Computed values

With DFT (r2SCAN), we obtain for L12 Al3Lu a λ_e-ph of 0.244 and a mean free path l_e of conduction electrons at 300 K of 20.45 nm.
With DFT (r2SCAN), we obtain for fluorite-type LaH2 (Fm-3m) a λ_e-ph of 0.260 and a mean free path l_e of conduction electrons at 300 K of 8.100 nm.
Calculations on hcp Cd (under biaxial strain of -0.75% in the (10-10) plane) with DFT (PBEsol) yield a λ_e-ph of 0.423 and a mean free path l_e of conduction electrons at 300 K of 16.99 nm. In experiments on unstrained Cd (P63/mmc), the electron–phonon coupling constant is 0.4.
Calculations on Li (Im-3m) with DFT (r2SCAN) yield a λ_e-ph of 0.432 and a mean free path l_e of conduction electrons at 300 K of 12.90 nm. Experimentally, Li (phase not stated) has an electron–phonon coupling constant of 0.41 (empirical, from tunnelling, Tc and specific heat).
Calculations on fcc Ag (at 3 gigapascals) with DFT (PBEsol) yield a λ_e-ph of 0.113 and a mean free path l_e of conduction electrons at 300 K of 56.56 nm. In the lab, Ag (Fm-3m) at ambient pressure shows an electron–phonon coupling constant of 0.1 (empirical, from tunnelling, Tc and specific heat).
With DFT (PBEsol), we obtain for CsCl-type MgRh (Pm-3m, No. 221) a λ_e-ph of 0.184 and a mean free path l_e of conduction electrons at 300 K of 16.11 nm.
With DFT (PBEsol), we obtain for CaF2-type CoSi2 a λ_e-ph of 0.377 and a mean free path l_e of conduction electrons at 300 K of 10.82 nm.
Calculations on B2 RuZr (Pm-3m) with DFT (r2SCAN) yield a λ_e-ph of 0.160 and a mean free path l_e of conduction electrons at 300 K of 35.20 nm.
Calculations on B1 CZr (+2.25% shear deformation between [110] and [001]) with DFT (PBEsol) yield a λ_e-ph of 0.172 and a mean free path l_e of conduction electrons at 300 K of 22.17 nm.
Calculations on orthorhombic Ge2MoSi2Ti (F222, No. 22) with DFT (PBEsol) yield a λ_e-ph of 0.513 and a mean free path l_e of conduction electrons at 300 K of 5.244 nm.
With DFT (r2SCAN), we obtain for rock-salt SbSc a λ_e-ph of 0.095 and a mean free path l_e of conduction electrons at 300 K of 30.88 nm.
Calculations on cubic Pd (Fm-3m, No. 225) (at 20 gigapascals) with DFT (r2SCAN) yield a λ_e-ph of 0.329 and a mean free path l_e of conduction electrons at 300 K of 9.957 nm.
With DFT (r2SCAN), we obtain for body-centered cubic Mo (at 7.5 gigapascals) a λ_e-ph of 0.410 and a mean free path l_e of conduction electrons at 300 K of 13.98 nm. In experiments on Mo (bcc, Im-3m) at ambient pressure, the electron–phonon coupling constant is 0.41.
With DFT (PBEsol), we obtain for FeSi-type AlPd a λ_e-ph of 0.201 and a mean free path l_e of conduction electrons at 300 K of 15.11 nm.
With DFT (PBEsol), we obtain for orthorhombic B2CoW2 (Immm, No. 71) a λ_e-ph of 0.316 and a mean free path l_e of conduction electrons at 300 K of 6.541 nm.
Calculations on rock-salt NZr with DFT (r2SCAN) yield a λ_e-ph of 0.839 and a mean free path l_e of conduction electrons at 300 K of 4.777 nm. In the lab, NZr (Fm-3m) shows an electron–phonon coupling constant of 0.67.